DFT results

1. Cu4FeS5 (space group Cmc21): PBE magnetic moment per formula unit 0.00 μB
2. CoFeO(AsO4) (space group C2/c): PBE+U total magnetic moment 0.00 μB per formula unit
3. monoclinic Li2SnO3 (space group C2/c): r2SCAN total magnetic moment per formula unit 0.00 μB
4. NbNiSe2 (space group Pmna): r2SCAN+rVV10 total spin moment per formula unit 0.00 μB
5. NaLaGe (space group P-62m): r2SCAN magnetic moment per formula unit 0.00 μB
6. CoPtPdMn (space group Pmmm): r2SCAN magnetic moment 0.00 μB per formula unit
7. CoNi5 (space group P4/mmm): HSEsol total magnetic moment 6.08 μB per formula unit
8. Cs5Ni4O9 (space group Imm2): r2SCAN total magnetic moment per formula unit 0.00 μB
9. CaRu3SnGe (space group P-6m2): HSE06 (remark: another spin order may be lower) net moment 1.98 μB/formula unit
10. Cs3Ca2CuCl9 (space group C2/m): r2SCAN+rVV10 total spin moment per formula unit 1.00 μB
11. Al4GeSb2Te (space group I-42m): r2SCAN+rVV10 total magnetic moment per formula unit 0.00 μB
12. CrOCl (space group Pmmn): vdW-DF2 (remark: in its own antiferromagnetic order) total spin moment 0.00 μB per formula unit
13. Ca3N2 (space group Pn-3m): r2SCANh total spin moment per formula unit 0.00 μB
14. NiPdSb2 (space group P-3m1): r2SCAN magnetic moment 0.00 μB/formula unit
15. AgInGa (space group Fmmm): r2SCAN magnetic moment 0.00 μB/formula unit
16. MnNi6Ir (space group Fm-3m): r2SCAN net magnetic moment 9.14 μB/formula unit
17. CrO(PO4) (space group P4/n): r2SCAN total spin moment 1.00 μB/formula unit
18. GdTh2SbAs2 (space group P63/mmc): r2SCAN+rVV10 total magnetic moment per formula unit 0.00 μB
19. Fe2Pt3Cu (space group P4/mmm): GAM magnetic moment 7.19 μB/formula unit
20. MgNiZrO4 (space group P4122): r2SCAN+U total magnetic moment 0.00 μB per formula unit
21. LiSbTeSe (space group R3m): r2SCAN magnetic moment 0.00 μB/formula unit
22. SrFe2HfO6 (space group R32): PBE (remark: another spin order may be lower) magnetic moment 6.08 μB per formula unit
23. Ti4GaN2 (space group Cmcm): r2SCAN magnetic moment per formula unit 0.00 μB
24. Ba3VO3(BO3) (space group P21): r2SCAN+U total magnetic moment 0.00 μB per formula unit
25. Mn3Sn (space group P63/mmc): PBE (remark: in its own antiferromagnetic order) total spin moment 0.00 μB/formula unit
26. Lu2CuO4 (space group I4/mmm): r2SCAN total spin moment per formula unit 0.00 μB
27. CoMg2 (space group P-3m1): r2SCAN (remark: another spin order may be lower) magnetic moment 1.39 μB per formula unit
28. Li2PdF5 (space group Cc): r2SCAN total spin moment per formula unit 0.00 μB
29. InCl (space group P63mc): r2SCAN magnetic moment per formula unit 0.00 μB
30. Mn3Cr(PO4)6 (space group R3): r2SCAN+U magnetic moment per formula unit 9.00 μB
31. La3AsS2 (space group I4/mmm): r2SCAN magnetic moment 0.00 μB/formula unit
32. NaNiAl3Cl12 (space group P21/c): r2SCAN+U+rVV10 magnetic moment 2.00 μB/formula unit